## PdIn2Se4 in P21/c
r2SCAN+rVV10 results
E_f: -0.58 eV/atom

## kyawthuite (bismuth antimonate) in #15
DFT-HSE06 results
E_f: -1.34 eV/atom

## AlCo8Y3 in #160
DFT-r2SCAN results
E_f: -0.12 eV/atom

## N16Nb13 in #223
DFT-r2SCAN results
E_f: -1.21 eV/atom

## BaF6Mo in #148
DFT-HSE06 results
E_f: -3.21 eV/atom

## Al2CoGd in #63
DFT-r2SCAN results
E_f: -0.46 eV/atom

## TiFeIrIn in F-43m
PET-OMat-S (machine-learned potential) results
E_f: -0.34 eV/atom

## scandium polonide in #166
DFT-r2SCAN results
E_f: -0.94 eV/atom

## Au2Tm in #139
DFT-r2SCAN results
E_f: -0.97 eV/atom

## B1 thorium monocarbide
DFT-HSE06 results
E_f: -0.37 eV/atom
expt.: formation enthalpy -29.6 kcal/mol (single crystal, 298 K)

## Ba24I29LiSb6 in #8
DFT-r2SCAN results
E_f: -1.84 eV/atom

## Pb4SeSnTe4 in #139
DFT-r2SCAN results
E_f: -0.47 eV/atom

## aluminum monotelluride in #42
HSE06+D3(BJ) results
remark: doubtful: it includes the strain energy of another functional's geometry
E_f: -0.37 eV/atom

## CsN30Y30 in #12
r2SCAN+rVV10 results
E_f: -1.91 eV/atom

## LiLuNi2Zn2 in #65
DFT-r2SCAN results
E_f: -0.29 eV/atom

## Ta2CSe2 in P-3m1
r2SCAN+rVV10 results
E_f: -0.92 eV/atom